DFT results

According to r2SCAN+rVV10, niobium oxytrifluoride (NbOF3) (Aem2) (300 K) has a lattice thermal conductivity within one 100 nm grain (a) of 4.0 W/(m K), a lattice thermal conductivity within one 100 nm grain (b) of 1.3 W/(m K) and a lattice thermal conductivity within one 100 nm grain (c) of 5.6 W/(m K).
According to r2SCAN, Sr2Pd3O8 (R-3m) (at 300 K) has a lattice thermal conductivity within one 100 nm grain (a) of 12 W/(m K), a lattice thermal conductivity within one 100 nm grain (b) of 12 W/(m K) and a lattice thermal conductivity within one 100 nm grain (c) of 7.2 W/(m K).